Computed values

- Ag₆In₃Nb₂Ta [Cmmm]: DFT-r2SCAN cell volume 444.5 Å³, number of formula units Z 2
- AgAl₂₇Sn₁₄Te₁₄ [P1]: HSEsol unit cell volume 1648 Å³, number of formula units Z 1
- C₂HfNb [Pmmn]: r²SCAN+SOC unit-cell volume 94.47 Å³, number of atoms in the cell 8
- S₈Sn₃Ta [P-3m1]: r²SCAN+D3(BJ) cell volume V (Z = 1) 264.4 Å³
- Ag₂Ca₃Ga₉ [Immm]: DFT-r2SCAN volume of the unit cell 538.7 Å³, number of atoms in the cell 28
- F₆SrZn [P-1]: DFT-r2SCAN unit cell volume 104.6 Å³, number of formula units Z 1
- SiSn [R3m]: DFT (LDA) volume of the unit cell (hexagonal axes, 30 atoms) 786.0 Å³
- AlIn3Sb4 [P-43m]: DFT-PBEsol cell volume V 264.9 Å³, number of formula units Z 1
- PbS₃Zr [Pnma]: PET-OMat-S (machine-learned potential) conventional cell volume (20 atoms) 501.6 Å³, volume per atom 25.08 Å³
- AsCaCd₂Sb [P3m1]: PET-OMat-S (machine-learned potential) volume of the unit cell (5 atoms) 135.6 Å³, volume per atom 27.12 Å³
- Zr3SSe5 [Cm]: rev-vdW-DF2 unit-cell volume 445.2 Å³, number of formula units Z 2
- BaMgSr₄ [Amm2]: DFT-HSE06 unit-cell volume (Z = 2) 625.5 Å³
- Al₃Co₄V [P4/mmm]: DFT-HSE06 volume of the conventional unit cell (Z = 1) 93.51 Å³
- Hf4ZrTi [P-6m2]: DFT-r2SCAN conventional cell volume 257.6 Å³, number of atoms in the cell 12
- BaMgO₆Zr₂ [I-42m]: SevenNet-0+D3(BJ) (machine-learned potential) unit-cell volume (20 atoms) 270.1 Å³, volume per atom 13.51 Å³
- PtAu [Pm-3m]: RPBE volume of the unit cell 34.35 Å³, number of formula units Z 1
- Al₂Co₃Ru₃ [P-6m2]: DFT (LDA) (remark: doubtful) cell volume V (Z = 1) 96.28 Å³
- Ag₂AuLu₃Pd₆ [C2/m]: r²SCAN+SOC unit cell volume 411.7 Å³, number of atoms in the cell 24
- TiSnF6 [P2/c]: r²SCAN+rVV10 unit cell volume 245.8 Å³, number of atoms in the cell 16
- Co₅Ir₄Ni [P4/mmm]: DFT-r2SCAN unit-cell volume (Z = 1) 126.1 Å³
- CaCo₄Cu₃O₁₂ [Im-3]: r²SCAN+U volume of the unit cell 356.4 Å³, number of formula units Z 2
- Ca2Pt2Ga [Immm]: DFT-PBEsol unit cell volume 206.7 Å³, number of formula units Z 2
- Cs₂F₁₀H₄Pd [P2₁/c]: DFT-r2SCAN cell volume V 505.6 Å³, number of formula units Z 2, volume per atom 14.87 Å³
- CsHO [Cmc21]: mBEEF cell volume (Z = 4) 247.7 Å³, volume per atom 20.64 Å³
- HfNbW2Mo4 [P4/mmm]: DFT-PBEsol unit cell volume (8 atoms) 128.9 Å³
- Lu3Ag2AuO6 [C2/m]: DFT-r2SCAN unit cell volume (24 atoms) 374.4 Å³, volume per atom 15.60 Å³
- Pt2Cu3Al3 [P-6m2]: MACE-MPA-0 (machine-learned potential) volume of the conventional unit cell 120.0 Å³, number of atoms in the cell 8
- InSe [R3m]: PET-MAD-S 1.6+D3(BJ) (machine-learned potential) unit cell volume (hexagonal axes, Z = 6) 350.8 Å³
- CsF₅ [Imm2]: DFT-r2SCAN volume of the unit cell (Z = 2) 214.4 Å³
- Sc5HfZn6 [Cmmm]: DFT-PBEsol conventional cell volume 428.3 Å³, number of atoms in the cell 24, volume per atom 17.85 Å³
- HfV2C2 [R-3m]: TPSS unit-cell volume (hexagonal axes, 15 atoms) 173.8 Å³
- Ruddlesden-Popper Cd₂Cl₇Rb₃: DFT-r2SCAN unit-cell volume (Z = 2) 722.6 Å³